Computed values

[r2SCAN+rVV10] Rb3TlNp3S8 (R-3m): Nv at room temperature = 1.9e+20 cm^-3, splitting between the top valence band and the next same-spin band = 1.18 eV, energy separation between the spin-up and spin-down valence-band maxima = 0.29 eV
[DFT (r2SCAN)] ZnTaO3 (P-1): volume = 13.7 Å3/atom
[DFT (r2SCAN)] Ag2SiS3 (P2_1/c, No. 14): static dielectric constant κ = 10.3
[HSE06 with spin–orbit coupling] CdS (R3m, No. 160), free carriers (electrons): thermopower S with 1e+19 carriers/cm³ at 900 K = -226 uV/K, thermopower S with 1e+20 carriers/cm³ at 900 K = -80 uV/K
[r2SCAN with spin–orbit coupling] NH4Be2(BO3)F2 (R3), holes: thermopower S with 1e+18 carriers/cm³ at room temperature = 726 uV/K, thermopower S with 1e+19 carriers/cm³ at room temperature = 528 uV/K, thermopower S with 1e+20 carriers/cm³ at room temperature = 331 uV/K, thermopower S with 1e+21 carriers/cm³ at room temperature = 142 uV/K
[r2SCAN+rVV10] anti-K2NiF4-type Sr4P2O: formation enthalpy = -1.81 eV/atom
[DFT (r2SCAN)] Na2BeGeO4 (P2_1/c, No. 14): electron effective mass m* = 0.45 mₑ
[DFT (r2SCAN)] PbCuF4 (C2/m, No. 12): directional harmonic mean hole mass ⟨1/mh*⟩⁻¹ = 1.728 mₑ, Voigt–Reuss–Hill shear modulus = 21.27 GPa, E_Hill = 56.04 GPa, largest single-site spin moment (m_max) = 0.740 μ_B, Poisson's ratio (Hill) = 0.318, longitudinal wave velocity of the polycrystalline aggregate = 3.549 km/s
[r2SCAN+rVV10] C49 ZrSi2(010) on orthorhombic AlGaN2(100) [wurtzite (11-20)] (remark: this method failed a lab check: work of separation): work of separation (WoS) = 3.16 J m-2
[r2SCAN+rVV10 with HSE06 band edges] rhombohedral GeTe(11-20) on zinc-blende ZnTe(110): band offset CBM(GeTe) − CBM(ZnTe) = -0.74 eV
[r2SCAN+rVV10] Ge3Te4 (R-3m, No. 166): DOS at EF = 0.61 per eV per atom
[r2SCAN+U] K3Cu2VCl9 (P-3m1, No. 164): volume = 23.3 Å3/atom